Calculated properties

[r2SCAN+rVV10] BaPuS3 (No. 62): distance between the nearest plutonium and sulfur atoms = 2.65 angstrom, distance between the nearest barium and sulfur atoms = 3.14 angstrom
[r2SCAN+rVV10] KBaUS4 (No. 107): distance between the nearest uranium and sulfur atoms = 2.52 angstrom, distance between the nearest barium and sulfur atoms = 3.07 angstrom, distance between the nearest potassium and sulfur atoms = 3.09 angstrom
[r²SCAN] Hf2Zn2In (P4/mbm): minimum Zn–Zn interatomic distance = 2.47 angstrom, distance between the nearest hafnium and zinc atoms = 2.72 angstrom, distance between the nearest zinc and indium atoms = 2.94 angstrom
[r²SCAN] Cs2TiGe3O9 (No. 176): distance between the nearest germanium and oxygen atoms = 1.72 angstrom, distance between the nearest titanium and oxygen atoms = 1.96 angstrom, distance between the nearest cesium and oxygen atoms = 3.10 angstrom